NaCeON (space group R-3m, #166) by DFT (r2SCAN) → heat of formation -1.91 eV atom⁻¹
Cmcm NbB(111) on P63/mmc MnAs(10-10) by r2SCAN+rVV10 → ideal work of separation 2.54 J m-2, shortest nearest-neighbour distance across the interface 2.08 Å, ΔΦ (NbB relative to MnAs) -0.606 eV
Cu2FeSiSe4 (space group I-42m, #121) by DFT (r2SCAN) → 298 K rms displacement ⟨u_c²⟩^(1/2) of selenium atoms 0.097 Å, 298 K rms displacement ⟨u_⊥c²⟩^(1/2) of selenium atoms 0.098 Å
amorphous Ti0.66La0.34O1.83 by r2SCAN+rVV10 (remark: a learned potential made the glass) → vibrational specific heat (harmonic, T = 100 K) 0.203 J g⁻¹ K⁻¹, vibrational specific heat (harmonic, T = 150 K) 0.310 J g⁻¹ K⁻¹, vibrational specific heat (harmonic, T = 200 K) 0.391 J g⁻¹ K⁻¹, vibrational specific heat (harmonic, T = 250 K) 0.451 J g⁻¹ K⁻¹, vibrational specific heat (harmonic, T = 300 K) 0.495 J g⁻¹ K⁻¹, vibrational specific heat (harmonic, T = 400 K) 0.551 J g⁻¹ K⁻¹